Computed values

HSE06 run on WO3 (P4/nmm) finished: cell volume V = 111.0 Å³, number of formula units Z = 2
r2SCAN+rVV10 run on Cs₃As₂Cl₉ (R3m) finished: unit cell volume (hexagonal axes, Z = 3) = 1233 Å³
optB88-vdW run on In₂Si₂S₃O₃ (P1) finished: unit-cell volume (10 atoms) = 176.1 Å³
WC run on NbVC₂ (R3̄m) finished: unit cell volume (hexagonal axes) = 120.0 Å³, number of atoms in the cell = 12